First-principles data

We ran r2SCAN+rVV10 on C14H26CuO20S2 (P-1) and found that its magnetic moment is 1.00 μB/formula unit.
We ran r2SCAN meta-GGA on Ba<sub>5</sub>Hg (C2/m) and found that its total spin moment is 0.00 μB per formula unit.
When Li<sub>4</sub>CuNiO<sub>4</sub> (Aea2) is calculated with r2SCAN meta-GGA (remark: another spin order may be lower), the total magnetic moment is 3.0 μB/formula unit.
We ran r2SCAN+rVV10 on LiTlO (R-3m) and found that its net magnetic moment is 0.00 μB/formula unit.